| formula | space group | system | method | result |
|---|---|---|---|---|
| monoclinic SrSn(PO₄)₂ | C2/c, no. 15 | T = 600 K | r2SCAN meta-GGA | lattice thermal conductivity 1.7 W/(m K); isotopically pure lattice thermal conductivity 1.7 W/(m K); lattice thermal conductivity in 100 nm grains 1.5 W/(m K); lattice thermal diffusivity 0.63 mm²/s; isochoric heat capacity 2.69 MJ/(m³ K); heat capacity weighted anharmonic linewidth percent of frequency 4.9 |
| Ca3PN | Pnma | at 300 K | r2SCAN meta-GGA | lattice thermal conductivity 3.3 W/(m K); isotopically pure lattice thermal conductivity 3.3 W/(m K); lattice thermal conductivity in 100 nm grains 2.6 W/(m K); lattice thermal diffusivity 1.9 mm²/s; isochoric heat capacity 1.77 MJ/(m³ K); heat capacity weighted anharmonic linewidth percent of frequency 2.6 |
| triclinic ordered In₀.₅Ga₁.₅O₃ | P1̄, no. 2 | T = 600 K | r2SCAN meta-GGA | lattice thermal conductivity (a) 7.2 W/(m K); lattice thermal conductivity (b) 4.6 W/(m K); lattice thermal conductivity (c) 5.7 W/(m K) |
| monoclinic ThWO₄(TeO₃) | P2₁/c, no. 14 | T = 300 K | r2SCAN meta-GGA | lattice thermal conductivity (a) 2.6 W/(m K); lattice thermal conductivity (b) 1.6 W/(m K); lattice thermal conductivity (c) 1.4 W/(m K) |